| Compound | Symmetry | Case | Method | Mean binding energy of the Li [eV] | Mean voltage for removing all the Li [V] | Swelling with the Li, against the emptied crystal [%] | Energy above rivals with all the Li removed [meV per atom] | Specific energy as a cathode for Li [Wh/kg] |
|---|---|---|---|---|---|---|---|---|
| Co₂F₅Li₄O₄P | Cmc2₁, no. 36 | element: Li | r2SCAN+U | 5.30 | 5.30 | 14.3 | 336 | 1692 |